Calculated properties

| compound | symmetry | theory | result |
|---|---|---|---|
| Pbcn Mo2C(111) on Pnma Sr3SiO(010) | - | r2SCAN+rVV10 | shortest distance across 2.08 Å; interface dipole 1.89 eV |
| Ca2Pd4AuSn3 | P-4m2 | DFT-r2SCAN | plasma frequency 4.75 eV; rms Fermi velocity 6.18 ×10⁵ m/s; resistivity times mean free path 14.1 ×10⁻¹⁶ Ω m²; lowest plasma frequency 3.31 eV; highest plasma frequency 5.33 eV; resistivity times mean free path along best axis 11.1 ×10⁻¹⁶ Ω m² |